Computed values

Calculations on PbTiO3 (space group Pbcm) with r2SCAN yield a volume of the unit cell (Z = 4) of 339.4 Å³.
With r2SCAN, we obtain for RhSb (space group P63/mmc) a unit cell volume (Z = 2) of 76.66 Å³.
Calculations on Ta3Zr2C5 (space group I4/mmm) with r2SCAN yield a unit-cell volume (20 atoms) of 237.1 Å³.
With r2SCAN+rVV10, we obtain for PdAs2S4 (space group P21/c) a unit cell volume of 320.7 Å³ and a number of formula units Z of 2.